* Bi2 Cu1 O4 (Pnnm, #58): r2SCAN net magnetic moment 0.00 μB/formula unit
* C2 Mg1 S1 Ti4 (R-3m, #166): r2SCAN magnetic moment per formula unit 0.00 μB
* YMoB2 (Pnma): r2SCAN magnetic moment per formula unit 0.00 μB
* N1 O14 Ta1 W3 (C2, #5): r2SCAN+U magnetic moment per formula unit 0.00 μB
* Pu2 Rb3 Te6 Tl1 (C2/m, #12): r2SCAN+rVV10 total spin moment 0.00 μB per formula unit
* Ra3SrSi2O8 (P-3m1): r2SCAN magnetic moment 0.00 μB per formula unit
* Cs4(O2)F3 (C2/c): r2SCAN+rVV10 total spin moment 1.00 μB/formula unit
* Co7Sn (Fm-3m): PBEsol (remark: another spin order may be lower) magnetic moment 9.73 μB/formula unit
* Ge2 La1 Mg6 (P-3m1, #164): r2SCAN magnetic moment 0.00 μB/formula unit
* B2 Ca2 Mg1 O6 (R-3m, #166): r2SCAN magnetic moment 0.00 μB per formula unit
* Al1 Ge1 Te3 (P-31m, #162): r2SCAN+rVV10 net moment 0.00 μB/formula unit
* Zr2Te3I (P-3m1): r2SCAN+rVV10 net magnetic moment per f.u. 0.00 Bohr magnetons
* Al2 Co1 Fe4 (R-3m, #166): HSE06 total magnetic moment 11.81 μB/formula unit
* As2 Co1 Ni1 Ti4 (Pm, #6): r2SCAN magnetic moment 0.00 μB/formula unit
* Co2 Fe3 (P4/mmm, #123): PBEsol net moment per formula unit 11.29 μB
* rhombohedral SmOF: r2SCAN+SOC (remark: other calculations of this phase find no net moment) total spin moment 4.98 μB/formula unit
* Ruddlesden–Popper Sr3V2O7 (I4/mmm): r2SCAN+U magnetic moment 0.00 μB/formula unit
* Ga1 Mn2 Si1 (Cmmm, #65): HSE06 (remark: another spin order may be lower) magnetic moment 8.05 μB per formula unit
* Ag6 Na1 Te4 (I4/mmm, #139): r2SCAN+rVV10 total magnetization 0.00 μB per formula unit
* Cu1 Sb2 Tb1 (P4/nmm, #129): PBEsol (remark: other calculations of this phase find no net moment) net moment 5.83 μB/formula unit
* F6 Na1 Rb1 Si1 (F-43m, #216): r2SCAN net magnetic moment 0.00 μB per formula unit
* Ag2 Cl6 Re1 (R-3, #148): r2SCAN (remark: other calculations of this phase find no net moment) magnetic moment 3.00 μB per formula unit
* Cr1 Ru1 Ti1 Zr1 (P4mm, #99): OFR2 (remark: another spin order may be lower) magnetic moment 1.54 μB per formula unit
* Ca5 S4 Se1 (I4/mmm, #139): r2SCAN net moment per formula unit 0.00 μB
* IrPt2 (P-3m1): r2SCAN net magnetic moment 0.00 μB per formula unit
* Mg1 O3 V1 (R-3, #148): PBEsol magnetic moment 1.0 μB per formula unit
* Co5 Sb2 Y2 (P4/mmm, #123): LDA (remark: another spin order may be lower) total magnetization 3.78 μB per formula unit
* Y3Fe2Ru4 (P-1): r2SCAN+rVV10 magnetic moment 5.87 μB per formula unit
* F6 Sn1 Zn1 (R-3, #148): r2SCAN total magnetic moment 0.00 μB/formula unit
* In1 Lu1 Pt2 Sc1 (Imm2, #44): r2SCAN total magnetic moment 0.00 μB per formula unit
* Al1 O5 Sr1 Ta1 (C2/c, #15): r2SCAN net magnetic moment 0.00 μB per formula unit
* In1 O3 P1 (P2_1, #4): vdW-DF3-opt2 magnetic moment 0.00 μB per formula unit